Simulation summary

Q: What does DFT (r2SCAN) give for hexagonal LaPd2Ga3 [P6/mmm, No. 191]?
A: The cell volume V (Z = 1) is 110.0 Å³.

Q: What does DFT (r2SCAN) give for trigonal Y3Sb2Te [P-3m1, No. 164]?
A: The cell volume V (6 atoms) is 178.8 Å³.

Q: What does DFT (r2SCAN) give for trigonal Na2LiLaV2O8 [P-3m1, No. 164]?
A: The cell volume V is 177.1 Å³, the number of atoms in the cell is 14 and the volume per atom is 12.65 Å³.

Task: estimate the r2SCAN+rVV10 result for Sr4YBi2AlO12 [P-1].
Answer: cell volume V (20 atoms) 272.2 Å³

Task: estimate the DFT (PBEsol) result for Nb2Sn3 [Cmce].
Answer: cell volume V (40 atoms) 836.7 Å³ and volume per atom 20.92 Å³

Q: What does HSE06+D3 give for monoclinic Mg(HSO4)2 [C2/c, No. 15]?
A: The cell volume V (Z = 4) is 627.1 Å³ and the volume per atom is 12.06 Å³.

Task: estimate the r2SCAN+rVV10 result for monoclinic Ba4Se2IBr [P2/m, No. 10].
Answer: cell volume V 296.7 Å³ and number of formula units Z 1

Q: What does DFT (r2SCAN) give for orthorhombic Ti5NbIr6 [Immm, No. 71]?
A: The cell volume V is 359.6 Å³ and the number of formula units Z is 2.

Q: What does WC give for tetragonal CdPbSeTe [P4/nmm, No. 129]?
A: The cell volume V (8 atoms) is 227.3 Å³ and the volume per atom is 28.41 Å³.

Task: estimate the DFT (PBE) result for hexagonal ScNi6AsP3 [P-6m2, No. 187].
Answer: cell volume V 138.3 Å³ and number of atoms in the cell 11

Q: What does DFT (r2SCAN) give for Hf8BC7 [Fm-3m]?
A: The cell volume V is 809.6 Å³ and the number of formula units Z is 4.

Task: estimate the DFT (r2SCAN) result for orthorhombic Ca2ZnP2 [Cmc2_1, No. 36].
Answer: cell volume V 438.8 Å³, number of formula units Z 4 and volume per atom 21.94 Å³